Calculated properties

Formula, Symmetry, Method, Remark, Result
Ba5SiB2N6, Imm2, r2SCAN+rVV10, -, net magnetic moment 0.00 μB per formula unit
Ba2MnCd3Sb4, "P3m1, no. 156", r2SCAN+rVV10, -, magnetic moment 0.00 μB per formula unit
Ca11N8, "P-1, no. 2", r2SCAN, -, magnetic moment 0.00 μB/formula unit
Ta4W18SbP, "P4mm, no. 99", r2SCAN, -, total spin moment 0.00 μB/formula unit
CrTaO4, Cmmm, r2SCAN+U, -, total spin moment per formula unit 0.00 μB
MgSc2O4, "R3m, no. 160", r2SCAN, -, total magnetic moment 0.00 μB per formula unit
Ti2InN MAX phase, -, r2SCAN, -, magnetic moment per formula unit 0.00 μB
KVS2, "R-3m, no. 166", r2SCAN, the magnetic order is undecided, total spin moment 2.0 μB/formula unit
BaRhIrAs2, I-4m2, r2SCAN, -, total magnetic moment 0.00 μB/formula unit
SrNi2ZnF8, "Cmmm, no. 65", PBEsol, other calculations of this phase find no net moment, net moment per formula unit 4.00 μB
FeHfNS2, "R-3m, no. 166", r2SCAN+rVV10, -, magnetic moment per formula unit 0.00 μB
Hf6GaPb, "Fm-3m, no. 225", r2SCAN, -, total magnetic moment 0.00 μB/formula unit
TaTi2Fe3Co3Si3, "Imm2, no. 44", rVV10, another spin order may be lower, total spin moment 4.00 μB per formula unit
L21 Ru2TaGa, -, PBE, -, net moment per formula unit 0.00 μB
Pr3Pt8Pb, "R3m, no. 160", r2SCAN, 4f moments left out, magnetic moment 0.00 μB per formula unit
Ag8Hg16In7NbSe32, "P1, no. 1", r2SCAN+rVV10, the magnetic order is undecided, net magnetic moment 1.85 μB per formula unit
Na2MgBeH6, "Fm-3m, no. 225", r2SCAN, -, magnetic moment 0.00 μB/formula unit
LiBCl4, "I-4, no. 82", PBEsol, -, net magnetic moment per formula unit 0.00 μB
MgCrCl6, R-3, HSE06, another spin order may be lower, net moment per formula unit 2.0 μB
chromium metaphosphate, "P-6c2, no. 188", r2SCAN+U, -, total spin moment 0.00 μB/formula unit
TaPd2Ge3, "Pbam, no. 55", r2SCAN, -, magnetic moment per formula unit 0.00 μB
KFeSe2, "C2/c, no. 15", r2SCAN+rVV10, -, net moment per formula unit 0.00 μB
CaIn3Ge4, "P-3m1, no. 164", r2SCAN, -, magnetic moment 0.00 μB per formula unit
Fe5Pt3, "Cmmm, no. 65", PBEsol, -, total spin moment 15.44 μB/formula unit